According to rev-vdW-DF2, Y2CuInO5 (space group #156) has a volume of the conventional unit cell (Z = 1) of 125.2 Å³.

According to SevenNet-l3i5 (machine-learned potential), PtNi2Sn4 (space group #166) has a volume of the conventional unit cell (hexagonal axes) of 414.0 Å³ and a number of atoms in the cell of 21.

According to r²SCAN, SrCeN2 (space group #166) has a volume of the conventional unit cell (hexagonal axes) of 205.7 Å³ and a number of atoms in the cell of 12.

At the PBEsol+D3(BJ) level, sphalerite (ZnS) shows a volume of the conventional unit cell of 149.4 Å³ and a number of atoms in the cell of 8.